Simulation summary

## ZrGeSe3S (Cmc21)
r2SCAN+SOC results
remark: The undoped crystal's own electrons and holes change the coefficient by 10 μV/K or more up to 10¹⁸ per cm³ at 900 K, and the second set's often at heavier doping and lower temperature too. Those values hang on the gap, and on giving electrons and holes the same relaxation time. r2SCAN usually makes a gap too narrow. HSE06 gives these bands a gap of 1.24 eV
intrinsic σ/τ along the a axis at 600 K: 0.0015 ×10¹⁸ per Ω m s
intrinsic σ/τ along the a axis at 900 K: 0.051 ×10¹⁸ per Ω m s
undoped electrical conductivity over relaxation time along the b axis at 600 K: 0.00062 ×10¹⁸ per Ω m s
undoped electrical conductivity over relaxation time along the b axis at 900 K: 0.017 ×10¹⁸ per Ω m s
σcc/τ at zero doping and T = 600 K: 0.0013 ×10¹⁸ per Ω m s
σcc/τ at zero doping and T = 900 K: 0.037 ×10¹⁸ per Ω m s

## Sr3Al2Ge2 (Immm)
HSE06+SOC results
intrinsic σ/τ along the a axis at 300 K: 200 ×10¹⁸ per Ω m s
intrinsic σ/τ along the a axis at 600 K: 190 ×10¹⁸ per Ω m s
intrinsic σ/τ along the a axis at 900 K: 190 ×10¹⁸ per Ω m s
undoped electrical conductivity over relaxation time along the b axis at 300 K: 170 ×10¹⁸ per Ω m s
undoped electrical conductivity over relaxation time along the b axis at 600 K: 170 ×10¹⁸ per Ω m s
undoped electrical conductivity over relaxation time along the b axis at 900 K: 170 ×10¹⁸ per Ω m s